Computed values

- C10H12As2O4 in P-1: rVV10 unit cell volume 300.1 Å³, number of atoms in the cell 28
- CsTaI6 in C2/c: r2SCAN+rVV10 unit cell volume 1294 Å³, number of formula units Z 4, volume per atom 40.45 Å³
- NaI2 in C2/m: PET-OMat-S (machine-learned potential) unit cell volume 492.4 Å³, number of formula units Z 4
- BaMnSn2Br8 in P-1: r2SCAN+U+rVV10 unit cell volume 374.4 Å³, number of atoms in the cell 12
- Sn4SSeTe2 in C2/m: MACE-MPA-0 (machine-learned potential) unit cell volume 471.3 Å³, number of atoms in the cell 16
- LuAuPd4 in F-43m: MS0 unit cell volume 397.7 Å³, number of formula units Z 4
- YScB4 in Pmmm: r²SCAN unit cell volume 66.95 Å³, number of formula units Z 1, volume per atom 11.16 Å³
- Zn3S2Se in Imm2: PBEsol unit cell volume (12 atoms) 242.5 Å³
- MnP-type zirconium monotelluride: MACE-MPA-0 (machine-learned potential) unit cell volume (Z = 4) 196.1 Å³
- Li2NiCoO4 in C2/c: r2SCAN+U unit cell volume 260.2 Å³, number of atoms in the cell 32, volume per atom 8.130 Å³
- HgBe3S3Se in R3m: PBEsol+D3(BJ) unit cell volume (hexagonal axes) 402.8 Å³, number of atoms in the cell 24, volume per atom 16.78 Å³
- NbMnAs in Pnma: r²SCAN unit cell volume 180.4 Å³, number of atoms in the cell 12
- AgNbO3 in R-3c: PBEsol unit cell volume (hexagonal axes) 388.5 Å³, number of atoms in the cell 30
- AuScF4 in Cmmm: PET-MAD-S 1.6+D3(BJ) (machine-learned potential) unit cell volume 189.1 Å³, number of formula units Z 2
- Na4AuHCl2 in P2/m: PBEsol unit cell volume 174.5 Å³, number of atoms in the cell 8
- Tl2NiTiO6 in P21/c: r2SCANh unit cell volume (20 atoms) 224.2 Å³
- W5Mo3 in P-4m2: r²SCAN unit cell volume 128.3 Å³, number of formula units Z 1
- HfTaNb2Si4 in Pmmm: PBE unit cell volume 130.1 Å³, number of atoms in the cell 8, volume per atom 16.26 Å³
- BaCO3 (barium carbonate) in R3m: MACE-MPA-0 (machine-learned potential) unit cell volume (hexagonal axes, 15 atoms) 241.8 Å³, volume per atom 16.12 Å³
- NiCoTe4 in P2/m: r²SCAN unit cell volume (Z = 1) 136.3 Å³, volume per atom 22.71 Å³
- Ti2MoGe6 in C222: LDA unit cell volume (Z = 2) 267.4 Å³
- Pd (palladium) in Cmcm: PBE unit cell volume (4 atoms) 64.98 Å³, volume per atom 16.24 Å³
- HfZr2NbN4 in Pmmm: PBEsol unit cell volume (Z = 1) 90.99 Å³
- HgIn2Se4 (mercury indium selenide) in Fd-3m: r2SCAN+rVV10 unit cell volume (Z = 8) 1486 Å³, volume per atom 26.54 Å³